{"compound": "FeTa2", "space_group": "#164", "method": "r2SCAN", "field gradient Vzz (Fe) [×10²¹ V/m²]": 0.65, "field gradient's asymmetry (Fe)": 0.01}
{"compound": "C18H13BF2N2O3", "space_group": "#2", "method": "r2SCAN+rVV10", "field gradient Vzz (B) [×10²¹ V/m²]": 0.139, "field gradient's asymmetry (B)": 0.89, "quadrupole coupling size (B) [MHz]": 0.136, "highest NQR line (B) [MHz]": 0.077}
{"compound": "Al3PdIrNiZr3", "space_group": "#174", "method": "r2SCAN", "field gradient Vzz (Al) [×10²¹ V/m²]": 0.93, "field gradient's asymmetry (Al)": 0.61, "quadrupole coupling size (Al) [MHz]": 3.29, "highest NQR line (Al) [MHz]": 0.929}
{"compound": "SnGa2Ag3", "space_group": "#63", "method": "r2SCAN", "field gradient Vzz (Ga) [×10²¹ V/m²]": -6.64, "field gradient's asymmetry (Ga)": 0.47, "quadrupole coupling size (Ga) [MHz]": 27.5, "highest NQR line (Ga) [MHz]": 14.2, "field gradient Vzz (Sn) [×10²¹ V/m²]": -8.20, "field gradient's asymmetry (Sn)": 0.45}
{"compound": "InMgSc", "space_group": "#189", "method": "r2SCAN", "field gradient Vzz (Sc) [×10²¹ V/m²]": 2.37, "field gradient's asymmetry (Sc)": 0.77, "quadrupole coupling size (Sc) [MHz]": 12.6, "highest NQR line (Sc) [MHz]": 2.53, "field gradient Vzz (Mg) [×10²¹ V/m²]": -0.27, "field gradient's asymmetry (Mg)": 0.58}
{"compound": "Au5Cu", "space_group": "#38", "method": "r2SCAN", "field gradient Vzz (Cu) [×10²¹ V/m²]": -1.11, "field gradient's asymmetry (Cu)": 0.36, "quadrupole coupling size (Cu) [MHz]": 5.88, "highest NQR line (Cu) [MHz]": 3.01}
{"compound": "Ag2Mg2AsO6", "space_group": "C2/m", "method": "r2SCAN", "field gradient Vzz (Ag) [×10²¹ V/m²]": -12.3, "field gradient's asymmetry (Ag)": 0.29, "field gradient Vzz (Mg) [×10²¹ V/m²]": 1.09, "field gradient's asymmetry (Mg)": 0.11, "quadrupole coupling size (Mg) [MHz]": 5.26, "highest NQR line (Mg) [MHz]": 1.58}
{"compound": "CuScAs2O7", "space_group": "C2", "method": "r2SCAN", "field gradient Vzz (Cu) [×10²¹ V/m²]": 6.90, "field gradient's asymmetry (Cu)": 0.22, "quadrupole coupling size (Cu) [MHz]": 36.7, "highest NQR line (Cu) [MHz]": 18.5, "field gradient Vzz (Sc) [×10²¹ V/m²]": 2.04, "field gradient's asymmetry (Sc)": 0.02}
{"compound": "Y3MgIr2", "space_group": "P4/mmm", "method": "r2SCAN", "field gradient Vzz (Mg) [×10²¹ V/m²]": 0.85, "field gradient's asymmetry (Mg)": 0.00, "quadrupole coupling size (Mg) [MHz]": 4.07, "highest NQR line (Mg) [MHz]": 1.22}
{"compound": "Al4Ni2ScCa", "space_group": "#38", "method": "r2SCAN", "field gradient Vzz (Ca) [×10²¹ V/m²]": -2.46, "field gradient's asymmetry (Ca)": 0.86, "quadrupole coupling size (Ca) [MHz]": 2.43, "highest NQR line (Ca) [MHz]": 0.479, "field gradient Vzz (Sc) [×10²¹ V/m²]": -3.85, "field gradient's asymmetry (Sc)": 0.72}
{"compound": "In2AuSe", "space_group": "#36", "method": "r2SCAN+rVV10", "field gradient Vzz (Se) [×10²¹ V/m²]": 8.14, "field gradient's asymmetry (Se)": 0.20}
{"compound": "VTiKCl6", "space_group": "#15", "method": "r2SCAN+U+rVV10", "field gradient Vzz (K) [×10²¹ V/m²]": -1.05, "field gradient's asymmetry (K)": 0.25, "quadrupole coupling size (K) [MHz]": 1.53, "highest NQR line (K) [MHz]": 0.775, "field gradient Vzz (Ti) [×10²¹ V/m²]": 8.98, "field gradient's asymmetry (Ti)": 0.08}
{"compound": "Ru2Rh4Pt3", "space_group": "C2/m", "method": "r2SCAN", "field gradient Vzz (Ru) [×10²¹ V/m²]": 1.21, "field gradient's asymmetry (Ru)": 0.48, "quadrupole coupling size (Ru) [MHz]": 13.4, "highest NQR line (Ru) [MHz]": 3.87}
{"compound": "Mo6Th2SrK2O24", "space_group": "#2", "method": "r2SCAN", "field gradient Vzz (Sr) [×10²¹ V/m²]": 2.59, "field gradient's asymmetry (Sr)": 0.79, "quadrupole coupling size (Sr) [MHz]": 19.1, "highest NQR line (Sr) [MHz]": 3.02}
{"compound": "CuMn2O6", "space_group": "P-31m", "method": "r2SCAN+U", "field gradient Vzz (Cu) [×10²¹ V/m²]": -6.42, "field gradient's asymmetry (Cu)": 0.37, "quadrupole coupling size (Cu) [MHz]": 34.2, "highest NQR line (Cu) [MHz]": 17.5, "field gradient Vzz (Mn) [×10²¹ V/m²]": -0.64, "field gradient's asymmetry (Mn)": 0.74}
{"compound": "Ce2SiO4Te", "space_group": "Pbcm", "method": "r2SCAN+U", "field gradient Vzz (Si) [×10²¹ V/m²]": 2.30, "field gradient's asymmetry (Si)": 0.11, "field gradient Vzz (Te) [×10²¹ V/m²]": 4.83, "field gradient's asymmetry (Te)": 0.26}
{"compound": "RhNiO2", "space_group": "#166", "method": "r2SCAN+U", "field gradient Vzz (O) [×10²¹ V/m²]": 2.81, "field gradient's asymmetry (O)": 0.00, "quadrupole coupling size (O) [MHz]": 1.74, "highest NQR line (O) [MHz]": 0.521}
{"compound": "ZnAu4Sc2La", "space_group": "#166", "method": "r2SCAN", "field gradient Vzz (La) [×10²¹ V/m²]": -7.56, "field gradient's asymmetry (La)": 0.00, "quadrupole coupling size (La) [MHz]": 37.6, "highest NQR line (La) [MHz]": 8.06, "field gradient Vzz (Sc) [×10²¹ V/m²]": 4.95, "field gradient's asymmetry (Sc)": 0.00}
{"compound": "NiBa2SbN", "space_group": "#123", "method": "r2SCAN+rVV10", "field gradient Vzz (Ba) [×10²¹ V/m²]": 20.0, "field gradient's asymmetry (Ba)": 0.04, "quadrupole coupling size (Ba) [MHz]": 114, "highest NQR line (Ba) [MHz]": 57.2, "field gradient Vzz (Ni) [×10²¹ V/m²]": -1.55, "field gradient's asymmetry (Ni)": 0.00}
{"compound": "Pd5ScSe", "space_group": "#123", "method": "r2SCAN", "field gradient Vzz (Sc) [×10²¹ V/m²]": 0.02, "field gradient Vzz (Se) [×10²¹ V/m²]": 7.01, "field gradient's asymmetry (Se)": 0.00}
{"compound": "Zn8Au5Pd", "space_group": "#82", "method": "r2SCAN", "field gradient Vzz (Pd) [×10²¹ V/m²]": -0.18, "field gradient's asymmetry (Pd)": 0.00, "quadrupole coupling size (Pd) [MHz]": 2.82, "highest NQR line (Pd) [MHz]": 0.845}
{"compound": "Zn6CuPdBa2", "space_group": "#225", "method": "r2SCAN", "field gradient Vzz (Ba) [×10²¹ V/m²]": 0.00, "field gradient Vzz (Pd) [×10²¹ V/m²]": 0.00, "field gradient Vzz (Cu) [×10²¹ V/m²]": 0.00, "field gradient Vzz (Zn) [×10²¹ V/m²]": -11.5, "field gradient's asymmetry (Zn)": 0.00, "quadrupole coupling size (Zn) [MHz]": 33.9}
{"compound": "KBe2(BO3)F2", "space_group": "R-3c", "method": "r2SCAN", "field gradient Vzz (O) [×10²¹ V/m²]": 5.94, "field gradient's asymmetry (O)": 0.62, "quadrupole coupling size (O) [MHz]": 3.68, "highest NQR line (O) [MHz]": 1.03, "field gradient Vzz (F) [×10²¹ V/m²]": 5.17, "field gradient's asymmetry (F)": 0.00}
{"compound": "CoSrOSe", "space_group": "#186", "method": "r2SCAN", "field gradient Vzz (Sr) [×10²¹ V/m²]": 7.98, "field gradient's asymmetry (Sr)": 0.02, "quadrupole coupling size (Sr) [MHz]": 58.9, "highest NQR line (Sr) [MHz]": 9.81, "field gradient Vzz (Co) [×10²¹ V/m²]": 3.19, "field gradient's asymmetry (Co)": 0.25}
{"compound": "CuScAs2", "space_group": "#129", "method": "r2SCAN", "field gradient Vzz (Sc) [×10²¹ V/m²]": 0.88, "field gradient's asymmetry (Sc)": 0.00, "quadrupole coupling size (Sc) [MHz]": 4.67, "highest NQR line (Sc) [MHz]": 1.00, "field gradient Vzz (Cu) [×10²¹ V/m²]": 1.19, "field gradient's asymmetry (Cu)": 0.00}
{"compound": "NiAs-type BaO", "method": "r2SCAN", "field gradient Vzz (Ba) [×10²¹ V/m²]": -12.6, "field gradient's asymmetry (Ba)": 0.00, "quadrupole coupling size (Ba) [MHz]": 72.2, "highest NQR line (Ba) [MHz]": 36.1, "field gradient Vzz (O) [×10²¹ V/m²]": -0.107, "field gradient's asymmetry (O)": 0.00}
{"compound": "GaAg2Te3", "space_group": "#9", "method": "r2SCAN+rVV10", "field gradient Vzz (Ga) [×10²¹ V/m²]": -2.24, "field gradient's asymmetry (Ga)": 0.86, "quadrupole coupling size (Ga) [MHz]": 9.27, "highest NQR line (Ga) [MHz]": 5.18}
{"compound": "ZnCuNa2F6", "space_group": "#14", "method": "r2SCAN+U", "field gradient Vzz (Na) [×10²¹ V/m²]": -0.60, "field gradient's asymmetry (Na)": 0.09, "quadrupole coupling size (Na) [MHz]": 1.51, "highest NQR line (Na) [MHz]": 0.756, "field gradient Vzz (Cu) [×10²¹ V/m²]": 28.9, "field gradient's asymmetry (Cu)": 0.24}
{"compound": "RbNaAgF6", "space_group": "C2", "method": "r2SCAN", "field gradient Vzz (Rb) [×10²¹ V/m²]": -3.42, "field gradient's asymmetry (Rb)": 0.26, "quadrupole coupling size (Rb) [MHz]": 11.0, "highest NQR line (Rb) [MHz]": 5.57, "field gradient Vzz (Na) [×10²¹ V/m²]": 0.83, "field gradient's asymmetry (Na)": 0.53}
{"compound": "IrRhO4", "space_group": "#65", "method": "r2SCAN", "field gradient Vzz (Rh) [×10²¹ V/m²]": -3.33}
{"compound": "In5PdLa3", "space_group": "#189", "method": "r2SCAN", "field gradient Vzz (La) [×10²¹ V/m²]": -6.40, "field gradient's asymmetry (La)": 0.13, "quadrupole coupling size (La) [MHz]": 31.9, "highest NQR line (La) [MHz]": 6.82, "field gradient Vzz (Pd) [×10²¹ V/m²]": -0.38, "field gradient's asymmetry (Pd)": 0.00}
{"compound": "CuAgP2O6", "space_group": "#15", "method": "r2SCAN", "field gradient Vzz (P) [×10²¹ V/m²]": -7.47, "field gradient's asymmetry (P)": 0.51}